When GdErO2Se [P3m1] is calculated with DFT-r2SCAN, the volume of the unit cell is 86.65 Å³ and the number of formula units Z is 1.
We ran r²SCAN+rVV10 on Ba2TiS4 [Pnma] and found that its volume of the unit cell is 763.0 Å³ and its number of formula units Z is 4.
We ran CHGNet 0.3.0 (machine-learned potential) on perovskite RbMnF3 [Pm-3m] and found that its cell volume V (Z = 1) is 79.51 Å³.
When Mg4NiIn [Immm] is calculated with DFT-r2SCAN, the unit cell volume is 483.6 Å³ and the number of atoms in the cell is 24.
We ran r²SCAN+rVV10 on Hg3Sb4Te4F28 [P-1] and found that its unit cell volume (Z = 1) is 633.0 Å³.
When YLu5WO12 [P1] is calculated with PET-OMAD-S (machine-learned potential), the unit cell volume is 246.9 Å³, the number of formula units Z is 1 and the volume per atom is 12.99 Å³.
When Zr3Pt3As4 [I-43d] is calculated with r²SCAN+rVV10, the unit cell volume is 735.2 Å³ and the number of atoms in the cell is 40.
We ran DFT-r2SCAN on GaPbIO6 [P312] and found that its cell volume V (Z = 1) is 125.1 Å³.
When Sc2Cu3Al5 [Cmc2_1] is calculated with DFT-PBEsol, the unit-cell volume (40 atoms) is 624.4 Å³.
We ran DFT-r2SCAN on Cs3InV2O8 [P-3m1] and found that its unit cell volume (14 atoms) is 256.5 Å³.
When Hf2N [P-3m1] is calculated with PET-OMAD-S (machine-learned potential), the cell volume V (Z = 1) is 45.35 Å³.
We ran r²SCAN+rVV10 on C12H4At4Se2S4 [P-1] and found that its unit cell volume (Z = 1) is 474.8 Å³.
We ran mBEEF on SrCaSe3S [Aem2] and found that its volume of the unit cell is 624.0 Å³, its number of atoms in the cell is 24 and its volume per atom is 26.00 Å³.
We ran revTPSS on TiAl3-type VPt3 and found that its volume of the unit cell is 115.5 Å³ and its number of atoms in the cell is 8.
When Al5P3Sb2 [Imm2] is calculated with DFT-PBEsol, the cell volume V (20 atoms) is 470.9 Å³ and the volume per atom is 23.55 Å³.
When Zn4SSe3 [Cm] is calculated with DFT-r2SCAN, the volume of the unit cell is 351.0 Å³, the number of formula units Z is 2 and the volume per atom is 21.94 Å³.
We ran DFT-HSE06 on NaScSe2 [R-3m] and found that its cell volume (hexagonal axes) is 276.0 Å³ and its number of formula units Z is 3.
When Zr4Nb4Al3Ga [Amm2] is calculated with PET-MAD-S 1.6 (machine-learned potential), the conventional cell volume (24 atoms) is 471.7 Å³ and the volume per atom is 19.65 Å³.
We ran DFT-PBEsol on SrHgIn3 [I4mm] and found that its cell volume (10 atoms) is 272.3 Å³.
When Rb2NaGaAs2 [Pmma] is calculated with rev-vdW-DF2, the unit cell volume is 385.7 Å³ and the number of formula units Z is 2.
When K2WO4 [I-42m] is calculated with DFT-r2SCAN, the unit cell volume (14 atoms) is 359.0 Å³ and the volume per atom is 25.64 Å³.
When Ni3In2Bi [P6/mmm] is calculated with DFT-PBEsol, the conventional cell volume (Z = 1) is 104.0 Å³ and the volume per atom is 17.33 Å³.
We ran PET-OMat-S (machine-learned potential) on MgCd2Te3 [Cc] and found that its cell volume (24 atoms) is 857.0 Å³.
We ran DFT-r2SCAN on Ca2ZnAl [Fm-3m] and found that its volume of the unit cell is 403.8 Å³ and its number of formula units Z is 4.
We ran DFT (LDA) on CS14 [R-3m] and found that its conventional cell volume (hexagonal axes) is 1009 Å³ and its number of atoms in the cell is 45.
When BaFe2Al9 [P6/mmm] is calculated with DFT-r2SCAN, the unit cell volume is 217.1 Å³ and the number of formula units Z is 1.
When BaCuAgGeS3Se [P1] is calculated with DFT-HSE06, the unit cell volume (8 atoms) is 195.0 Å³.
We ran PET-OMAD-S (machine-learned potential) on Fe3GaN [Pm-3m] and found that its volume of the unit cell (5 atoms) is 49.74 Å³.
We ran MACE-MPA-0 (machine-learned potential) on PtNi3Ge2Si2 [Amm2] and found that its unit cell volume is 211.9 Å³ and its number of formula units Z is 2.
When Ag2CuIn [Pmn2_1] is calculated with DFT-r2SCAN, the unit cell volume (Z = 2) is 135.3 Å³.
We ran HSE06+D3(BJ) on GeBiTe3 [P-31m] and found that its unit cell volume (Z = 2) is 313.0 Å³.
We ran DFT-PBE on Hf2GeSiO8 [R3m] and found that its unit cell volume (hexagonal axes) is 881.1 Å³, its number of formula units Z is 3 and its volume per atom is 24.47 Å³.